DFT results

HfO$_{6}$V$_{2}$ (space group C2/m), start: r²SCAN
functional: spin-polarised G0W0 from r²SCAN (with PBEsol+U's spin-orbit coupling added)
band gap by G0W0 from r2SCAN with spin-orbit coupling: 1.98 eV
splitting of the conduction edge between the spins by G0W0 from r2SCAN with spin-orbit coupling: 0.00 eV
margin from the conduction edge up to the lowest empty d level by G0W0 from r2SCAN with spin-orbit coupling: 0.00 eV

Cr$_{3}$Ga/AlSb(001)
functional: r2SCAN meta-GGA
interface energy: 1.72 J/m²